Simulation summary

Formula & Space group & System & Functional & Result \\
\hline
cubic N2 Sc1 Ti1 & Fd$\bar{3}$m & spin-orbit: if heavy & DFT (r2SCAN) & ρ$_{ph}$(300 K) along the best-conducting direction (r2SCAN, SOC-corrected where applicable) 18.44 μΩ cm; r2SCAN electrical resistivity anisotropy ratio (max/min, including any SOC correction) 1.00; electrical resistivity due to phonon scattering at 77 K in the Ziman approximation, using r2SCAN with any correction for spin-orbit interaction 0.89 μΩ cm; r2SCAN phonon-limited temperature coefficient of resistivity α at room temperature with any correction for spin-orbit coupling 0.490 % per K; r2SCAN Drude scattering time τ of electrons at room temperature, including any SOC correction 10.7 fs; unscreened free-carrier plasma energy (r2SCAN meta-GGA, any SOC correction included) 4.99 eV \\
VMo7 & P4/mmm & - & DFT (r2SCAN) & ρ$_{ph}$(300 K) along the best-conducting direction (r2SCAN, SOC-corrected where applicable) 6.32 μΩ cm \\